Formula	Space group	Functional	Remark	Result
Pb2TiRuO6	P4/mmm	PBEsol	another spin order may be lower	total spin moment 0.71 μB per formula unit
orthorhombic Ruddlesden–Popper La4310	Cmce, No. 64	BLYP	in its own antiferromagnetic order	total spin moment per formula unit 0.00 μB
YRuSi₂	P2₁/m, No. 11	PBEsol	-	net moment 0.00 μB/formula unit
Hf₃Co₆Al₂In	Immm, No. 71	PBEsol+SOC	another spin order may be lower	magnetic moment 2.95 μB per formula unit
CuSi2P3	P31	r²SCAN	-	magnetic moment per formula unit 0.00 μB
Sc₄MgPdAu₉	I4, No. 79	r²SCAN	-	net moment 0.00 μB/formula unit
KGdMgS₃	P2₁/m, No. 11	r2SCAN+rVV10	-	M_tot per f.u. 0.00 μB
La2MgIrO6	P21/c	r²SCAN	-	M_tot per f.u. 1.0 μB
Zr₂AuIn₂	I4₁/amd, No. 141	r²SCAN	the magnetic order is undecided	magnetic moment 0.3 μB per formula unit
Sc₂Ni₃P₄	P4̄m2, No. 115	r²SCAN	-	magnetic moment 0.00 μB per formula unit
La₃Ga₃Al₂HfO₁₄	P321, No. 150	r²SCAN	-	total spin moment per formula unit 0.00 μB
Fe2Pt	P2/m	r²SCAN	-	total spin moment 6.5 μB/formula unit
yttrium oxytelluride	C2/c, No. 15	HSE06	-	magnetic moment per formula unit 0.00 μB
Ti₂SnSeS₄	P2₁/c, No. 14	r2SCAN+rVV10	-	total spin moment per formula unit 0.00 μB
CaNiC	P4₂/mmc, No. 131	r²SCAN	-	total magnetic moment per formula unit 0.00 μB
MnFeB₂	Amm2, No. 38	HISS	-	magnetic moment 5.35 μB per formula unit
cubic antiperovskite Sr₃SbN	-	r²SCAN	-	magnetic moment 0.00 μB/formula unit
CuCr₅S₈	F4̄3m, No. 216	r²SCAN	-	magnetic moment per formula unit 15.00 μB
Mn2SSe	R-3m	r²SCAN	-	total spin moment 0.00 μB per formula unit
CsBa₂LaPt₂Zn₂C₁₂	P3̄m1, No. 164	r2SCAN+rVV10	-	total spin moment 0.00 μB per formula unit
HfVSn₃S₁₀	P3m1, No. 156	LDA	another spin order may be lower	total spin moment 1.01 μB/formula unit
Os₄Ga₁₂Al	C2/m, No. 12	r²SCAN	-	M_tot per f.u. 0.00 μB
Ag₃PtSbTe₄	P6₃/mmc, No. 194	r2SCAN+rVV10	-	net moment per formula unit 0.00 μB
CsMo₂SbO₈	Pcc2, No. 27	r²SCAN	-	net magnetic moment 0.00 μB per formula unit